DFT results

formula	space group	method	result
NiNd2B10	Pbam	r²SCAN	shear modulus 150 GPa; Young's modulus 357 GPa; Poisson ratio 0.19; density 5.73 g/cm³; hydrostatic bulk modulus 191 GPa; universal anisotropy index 0.36
Ag2ZnF8	P4/mcc	r²SCAN	shear modulus 24.4 GPa; Young's modulus 61.5 GPa; Poisson ratio 0.26; density 4.89 g/cm³; hydrostatic bulk modulus 39.0 GPa; universal anisotropy index 0.86
CrGe2	Pnma	r²SCAN	shear modulus 77.5 GPa; Young's modulus 175 GPa; Poisson ratio 0.13; density 7.04 g/cm³; hydrostatic bulk modulus 78.2 GPa; universal anisotropy index 0.10
Y4AlGe3	Pmm2	r²SCAN	shear modulus 57.8 GPa; Young's modulus 140 GPa; Poisson ratio 0.21; density 5.36 g/cm³; hydrostatic bulk modulus 81.2 GPa; universal anisotropy index 0.49
Cd2SiO5	Imm2	r²SCAN	shear modulus 16 GPa; Young's modulus 44 GPa
Os3Ru3W2	P-3m1	GGA-PBEsol	shear modulus 210 GPa; Young's modulus 531 GPa
BiSbAs2	Pm	r²SCAN+rVV10	shear modulus 25.9 GPa; Young's modulus 65.1 GPa; Poisson ratio 0.25; density 7.36 g/cm³; hydrostatic bulk modulus 38.5 GPa; universal anisotropy index 2.8
C10H8Cl2Cu2N2	P21/c	r²SCAN+rVV10	shear modulus 5.9 GPa; Young's modulus 16.1 GPa; Poisson ratio 0.36; density 2.27 g/cm³; hydrostatic bulk modulus 18.8 GPa; universal anisotropy index 3.3
Cu3Au2Zn2	C2/m	r²SCAN	shear modulus 32.4 GPa; Young's modulus 90.2 GPa; Poisson ratio 0.39; density 12.2 g/cm³; hydrostatic bulk modulus 138 GPa; universal anisotropy index 1.5
BaAs	Immm	r²SCAN+rVV10	shear modulus 11.5 GPa; Young's modulus 31.1 GPa; Poisson ratio 0.35; density 4.69 g/cm³; hydrostatic bulk modulus 34.0 GPa; universal anisotropy index 2.0
CuPt2Mo	P4/mmm	r²SCAN	shear modulus 115 GPa; Young's modulus 298 GPa; Poisson ratio 0.30; density 16 g/cm³; hydrostatic bulk modulus 245 GPa; universal anisotropy index 0.43
Gd3AlO	Pm-3m	r²SCAN	shear modulus 51.5 GPa; Young's modulus 128 GPa; Poisson ratio 0.25; density 7.82 g/cm³; hydrostatic bulk modulus 84.8 GPa; universal anisotropy index 0.01
Y3BC3	Cmcm	r²SCAN	shear modulus 54.8 GPa; Young's modulus 143 GPa; Poisson ratio 0.30; density 4.91 g/cm³; hydrostatic bulk modulus 121 GPa; universal anisotropy index 1.9
HfRh6Sb	P4/mmm	r²SCAN	shear modulus 110 GPa; Young's modulus 286 GPa; Poisson ratio 0.29; density 12.6 g/cm³; hydrostatic bulk modulus 233 GPa; universal anisotropy index 0.59
Y2CaK7B15O30	R32	r²SCAN	shear modulus 19.4 GPa; Young's modulus 50.4 GPa; Poisson ratio 0.30; density 2.47 g/cm³; hydrostatic bulk modulus 41.8 GPa; universal anisotropy index 4.8
AlGaCu2S4	I-42m	GGA-PBEsol	shear modulus 36 GPa; Young's modulus 96 GPa
AlZnDy	P63/mmc	r²SCAN	shear modulus 59.8 GPa; Young's modulus 143 GPa; Poisson ratio 0.19; density 6.90 g/cm³; hydrostatic bulk modulus 74.7 GPa; universal anisotropy index 0.52
AlZnCa	Pnma	r²SCAN	shear modulus 35.4 GPa; Young's modulus 86.8 GPa; Poisson ratio 0.23; density 3.42 g/cm³; hydrostatic bulk modulus 52.7 GPa; universal anisotropy index 0.50
Y6NiAl2	P-62m	r²SCAN	shear modulus 30.7 GPa; Young's modulus 78.0 GPa; Poisson ratio 0.27; density 4.48 g/cm³; hydrostatic bulk modulus 56.9 GPa; universal anisotropy index 0.24
Al3Zn4AuSr2	P-4m2	r²SCAN	shear modulus 23.2 GPa; Young's modulus 61.7 GPa; Poisson ratio 0.33; density 5.70 g/cm³; hydrostatic bulk modulus 59.7 GPa; universal anisotropy index 0.83
GaFe4Sc	F-43m	r²SCAN	shear modulus 59.8 GPa; Young's modulus 149 GPa; Poisson ratio 0.24; density 6.78 g/cm³; hydrostatic bulk modulus 95.8 GPa; universal anisotropy index 0.63
SnCd2GeAs4	I-4	r²SCAN+rVV10	shear modulus 27.7 GPa; Young's modulus 72.1 GPa; Poisson ratio 0.30; density 5.62 g/cm³; hydrostatic bulk modulus 60.6 GPa; universal anisotropy index 0.73
MoY2O6	P2/c	r²SCAN+U	shear modulus 72.6 GPa; Young's modulus 189 GPa
C9H10NO12Tb	P-1	r²SCAN+rVV10	shear modulus 12.8 GPa; Young's modulus 33.4 GPa; Poisson ratio 0.31; density 2.49 g/cm³; hydrostatic bulk modulus 24.5 GPa; universal anisotropy index 3.8